Computed values

[r²SCAN+rVV10] SrCs4H6 in R-3c, rhombohedral: magnitude of e²qQ/h at the H site = 0.0091 MHz, maximum hydrogen nuclear quadrupole resonance (NQR) frequency = 0.0075 MHz
[r²SCAN+rVV10] C6H6NO6PZn in P21/m, monoclinic: magnitude of e²qQ/h at the Zn site = 5.80 MHz, maximum zinc nuclear quadrupole resonance (NQR) frequency = 1.54 MHz, EFG Vzz (P) = 1.66 ×10²¹ V/m², EFG asymmetry parameter η at the P site = 0.59
[r²SCAN+U+rVV10] CrCaTlCl6 in P-31c, trigonal: magnitude of e²qQ/h at the Cl site = 22.4 MHz, maximum chlorine nuclear quadrupole resonance (NQR) frequency = 11.6 MHz
[r2SCAN] KMgN2H3 in Pnma, orthorhombic: magnitude of e²qQ/h at the Mg site = 6.12 MHz, maximum magnesium nuclear quadrupole resonance (NQR) frequency = 1.77 MHz